| formula | symmetry | system | method | remark | computed electronic band gap [eV] |
|---|---|---|---|---|---|
| Ba2Fe11Ge2O22 | P-3m1, no. 164 | - | HSE06 | - | 0.00 |
| CaSn4Te5 | I4/mmm, no. 139 | - | HSE06 | - | 0.53 |
| FePS3 | C2/m | - | B3LYP | it relaxed far from the starting structure | 2.87 |
| CdSiPAs | I212121, no. 24 | fixed MgSiPAs cell | optB88-vdW | - | 1.10 |
| LaMnSbO6 | P312, no. 149 | pressure: 3 GPa | PBEsol+U | - | 2.18 |
| WMoGe2Si2 | P4/mmm, no. 123 | - | HSE12s+SOC | - | 0.00 |
| Cs2Ce2SnSe6 | C2/m, no. 12 | - | HSE06 | - | 1.13 |
| Cd4SSe2Te | Amm2, no. 38 | pressure: 4 GPa | evGW@r2SCAN | - | 1.36 |